At the r²SCAN level, chalcopyrite silver aluminum disulfide shows a strongest Raman line of 293 cm-1, a strongest Raman line percent of area of 48, a strongest Raman line efficiency of 480 ×10⁻⁹ per cm per sr, a total Raman efficiency of 1000 ×10⁻⁹ per cm per sr and a mean electronic permittivity of 5.26.
At the r²SCAN level, Zn2Ga2O5 [R3m, No. 160] shows a strongest Raman line of 651 cm-1, a strongest Raman line percent of area of 39, a strongest Raman line efficiency of 26 ×10⁻⁹ per cm per sr, a total Raman efficiency of 66 ×10⁻⁹ per cm per sr and a mean electronic permittivity of 4.05.
At the r²SCAN level, Zn2GeSiAs4 [I-4] shows a strongest Raman line of 195 cm-1, a strongest Raman line percent of area of 26, a strongest Raman line efficiency of 3900 ×10⁻⁹ per cm per sr, a total Raman efficiency of 15000 ×10⁻⁹ per cm per sr and a mean electronic permittivity of 12.13.
At the r²SCAN level, B8 barium monoxide shows a strongest Raman line of 79 cm-1, a strongest Raman line percent of area of 100, a strongest Raman line efficiency of 220 ×10⁻⁹ per cm per sr, a total Raman efficiency of 220 ×10⁻⁹ per cm per sr and a mean electronic permittivity of 4.18. In the lab, BaO (Fm-3m) shows an electronic permittivity of 4 (298 K).
At the r²SCAN level, magnesium metaborate [C2/c, No. 15] shows a strongest Raman line of 284 cm-1, a strongest Raman line percent of area of 21, a strongest Raman line efficiency of 9.2 ×10⁻⁹ per cm per sr, a total Raman efficiency of 43 ×10⁻⁹ per cm per sr and a mean electronic permittivity of 2.86.
According to r2SCAN+rVV10 and r2SCAN, ordered InAs0.25P0.75 [Amm2, No. 38] has a strongest Raman line of 297 cm-1, a strongest Raman line percent of area of 14, a strongest Raman line efficiency of 360 ×10⁻⁹ per cm per sr, a total Raman efficiency of 2700 ×10⁻⁹ per cm per sr and a mean electronic permittivity of 10.26.
At the r²SCAN level, La2Si2O7 [P1] shows a strongest Raman line of 352 cm-1, a strongest Raman line percent of area of 8, a strongest Raman line efficiency of 16 ×10⁻⁹ per cm per sr, a total Raman efficiency of 220 ×10⁻⁹ per cm per sr and a mean electronic permittivity of 3.42.
At the r²SCAN level, barite-type barium fluoroberyllate shows a strongest Raman line of 574 cm-1, a strongest Raman line percent of area of 23, a strongest Raman line efficiency of 6.4 ×10⁻⁹ per cm per sr, a total Raman efficiency of 28 ×10⁻⁹ per cm per sr and a mean electronic permittivity of 2.21.
At the r²SCAN level, Ba3Si6O12N2 [P-3] shows a strongest Raman line of 278 cm-1, a strongest Raman line percent of area of 21, a strongest Raman line efficiency of 29 ×10⁻⁹ per cm per sr, a total Raman efficiency of 140 ×10⁻⁹ per cm per sr and a mean electronic permittivity of 2.97.
According to r2SCAN+rVV10 and r2SCAN, MgCd3Te4 [I-42m] has a strongest Raman line of 56 cm-1, a strongest Raman line percent of area of 39, a strongest Raman line efficiency of 270 ×10⁻⁹ per cm per sr, a total Raman efficiency of 680 ×10⁻⁹ per cm per sr and a mean electronic permittivity of 6.67.
According to r²SCAN, dibarium trisilicate [P21, No. 4] has a strongest Raman line of 1064 cm-1, a strongest Raman line percent of area of 11, a strongest Raman line efficiency of 14 ×10⁻⁹ per cm per sr, a total Raman efficiency of 130 ×10⁻⁹ per cm per sr and a mean electronic permittivity of 2.68.
According to r2SCAN+rVV10 and r2SCAN, zinc dichloride [I-42d, No. 122] has a strongest Raman line of 234 cm-1, a strongest Raman line percent of area of 52, a strongest Raman line efficiency of 150 ×10⁻⁹ per cm per sr, a total Raman efficiency of 290 ×10⁻⁹ per cm per sr and a mean electronic permittivity of 3.00.
According to r²SCAN, La4Cu4O4SeS3 [P4mm, No. 99] has a strongest Raman line of 74 cm-1, a strongest Raman line percent of area of 31, a strongest Raman line efficiency of 890 ×10⁻⁹ per cm per sr, a total Raman efficiency of 2900 ×10⁻⁹ per cm per sr and a mean electronic permittivity of 6.77.
At the r²SCAN level, tetragonal perovskite lead titanium oxide shows a strongest Raman line of 249 cm-1, a strongest Raman line percent of area of 22, a strongest Raman line efficiency of 830 ×10⁻⁹ per cm per sr, a total Raman efficiency of 3800 ×10⁻⁹ per cm per sr and a mean electronic permittivity of 5.94. When PbTiO3 (P4mm) is measured, the electronic permittivity is 6.25.
According to r²SCAN, BaCu2Se2 [Pnma, No. 62] has a strongest Raman line of 73 cm-1, a strongest Raman line percent of area of 19, a strongest Raman line efficiency of 870 ×10⁻⁹ per cm per sr, a total Raman efficiency of 4500 ×10⁻⁹ per cm per sr and a mean electronic permittivity of 8.97.
According to r2SCAN+rVV10 and r2SCAN, tantalum(V) oxide [C2/m, No. 12] has a strongest Raman line of 54 cm-1, a strongest Raman line percent of area of 34, a strongest Raman line efficiency of 2300 ×10⁻⁹ per cm per sr, a total Raman efficiency of 6700 ×10⁻⁹ per cm per sr and a mean electronic permittivity of 4.74. Measurements on Ta2O5 (phase not stated) find an electronic permittivity of 4.84 (refractive index squared).
According to r²SCAN, BeSiAsP [Cc, No. 9] has a strongest Raman line of 278 cm-1, a strongest Raman line percent of area of 20, a strongest Raman line efficiency of 1300 ×10⁻⁹ per cm per sr, a total Raman efficiency of 6400 ×10⁻⁹ per cm per sr and a mean electronic permittivity of 9.19.
At the r2SCAN+rVV10 and r2SCAN level, Sr2ZnAs2 [Cmc21, No. 36] shows a strongest Raman line of 99 cm-1, a strongest Raman line percent of area of 25, a strongest Raman line efficiency of 1100 ×10⁻⁹ per cm per sr, a total Raman efficiency of 4300 ×10⁻⁹ per cm per sr and a mean electronic permittivity of 9.06.
According to r²SCAN, alpha-zinc borate phosphate has a strongest Raman line of 986 cm-1, a strongest Raman line percent of area of 10, a strongest Raman line efficiency of 14 ×10⁻⁹ per cm per sr, a total Raman efficiency of 130 ×10⁻⁹ per cm per sr and a mean electronic permittivity of 3.08.
According to r²SCAN, Lu15ScO24 [C2, No. 5] has a strongest Raman line of 392 cm-1, a strongest Raman line percent of area of 20, a strongest Raman line efficiency of 34 ×10⁻⁹ per cm per sr, a total Raman efficiency of 170 ×10⁻⁹ per cm per sr and a mean electronic permittivity of 3.90.
According to r²SCAN, strontium aluminate [P63, No. 173] has a strongest Raman line of 471 cm-1, a strongest Raman line percent of area of 38, a strongest Raman line efficiency of 25 ×10⁻⁹ per cm per sr, a total Raman efficiency of 67 ×10⁻⁹ per cm per sr and a mean electronic permittivity of 2.75.
According to r²SCAN, Li4Zn(NH2)6 [C2221, No. 20] has a strongest Raman line of 3430 cm-1, a strongest Raman line percent of area of 19, a strongest Raman line efficiency of 120 ×10⁻⁹ per cm per sr, a total Raman efficiency of 630 ×10⁻⁹ per cm per sr and a mean electronic permittivity of 2.70.
According to r²SCAN, L21 ScNi2Sn has a strongest Raman line of 94 cm-1.
At the r²SCAN level, beta1-Cu3Al [Fm-3m, No. 225] shows a strongest Raman line of 166 cm-1.